Formula  Space group  Theory  Isochoric heat capacity C$_V$ at T = 50 K [J/(mol K)]  Isochoric heat capacity C$_V$ at T = 100 K [J/(mol K)]  Isochoric heat capacity C$_V$ at T = 200 K [J/(mol K)]  Isochoric heat capacity C$_V$ at T = 298 K [J/(mol K)]  Isochoric heat capacity C$_V$ at T = 600 K [J/(mol K)]  Isochoric heat capacity C$_V$ at T = 1000 K [J/(mol K)]
CoN$_2$F$_2$  P-3m1  r2SCAN+rVV10  30.5  61.5  93.0  104.5  114.0  118.5
LiGdSe$_2$  R-3m  DFT (r2SCAN)  36.8  72.8  91.6  96.0  98.8  99.6
Fe2CuGe2  Pmma  DFT (r2SCAN)  29.5  73.5  107.0  116.0  122.5  124.0
alpha-nickel molybdate (NiMoO4)  -  r2SCAN+U  13.2  45.0  88.8  111.0  136.2  144.6
Co$_2$Pt$_2$O$_7$  Fd-3m  r2SCAN+U  29  85  164  206  252  266
Zn$_3$Mo$_2$O$_9$  P2$_1$/m  DFT (r2SCAN)  64  140  224  267  319  337
pyrochlore Tl$_2$Mn$_2$O$_7$  -  r2SCAN+U  38  85  166  211  255  267
Y3CuO6  P-1  DFT (r2SCAN)  26  77  157  196  234  244
CsSmO2  P6_3/mmc, hexagonal  DFT (r2SCAN)  27.6  52.8  79.2  89.2  96.8  98.8
Heusler Rh$_2$CuSn  -  DFT (r2SCAN)  27.6  65.6  89.2  94.8  98.4  99.2
YCu$_3$(OH)$_6$Cl$_3$  P-3m1  DFT (r2SCAN)  72  146  247  306  384  416
alpha-potassium erbium double tungstate (KErW2O8)  -  DFT (r2SCAN)  44  107  184  226  274  289
CdZnSe$_2$  I-42d  r2SCAN+rVV10  38.4  70.4  90.4  95.2  98.8  99.2
CuAl$_5$Se$_8$  C2  DFT (r2SCAN)  99  195  284  315  340  346
Ho$_2$CuGe$_4$O$_{12}$  P-1  DFT (r2SCAN)  63  158  279  348  431  458
Sr3CaO4  Pm-3m  DFT (r2SCAN)  36.0  96.0  156.0  177.6  193.6  197.6